Computed values

- trigonal CuNi$_2$C$_2$ (P$\bar{3}$m1): r2SCAN unit cell volume (10 atoms) 95.80 Å³, volume per atom 9.580 Å³
- C5H8N12O5 (P-1): r2SCAN+rVV10 unit cell volume (60 atoms) 561.0 Å³